When MnBaP<sub>2</sub>O<sub>7</sub> (P-1) is calculated with DFT-HSE06, the electronic permittivity is 2.79, the refractive index is 1.67, the birefringence is 0.025, the reflectance below the gap is 0.063 and the electronic polarisability is 13.1 Å³ per formula unit.
We ran DFT-r2SCAN on Al<sub>2</sub>Zn<sub>15</sub>Y<sub>2</sub> (R-3m) and found that its mean Bader charge (Y) is 1.60 e, its mean Bader charge (Zn) is -0.26 e and its mean Bader charge (Al) is 0.38 e.